Simulation summary

cubic titanium carbide (partner: Ru(0001), face: (1 1 0)) was studied in r2SCAN+rVV10, where its DFT (r2SCAN+rVV10) work of adhesion to the ruthenium (0001) surface equals 2.92 J/m2, its wetting ratio Wad/2γ with Ru(0001) (r²SCAN+rVV10) equals 0.45 and its γ_int with Ru(0001) (r²SCAN+rVV10) equals 3.48 J/m2.
La3Co4Si4 (space group I-43m) was studied in r²SCAN, where its magnetization M equals 0.00 μ_B/atom.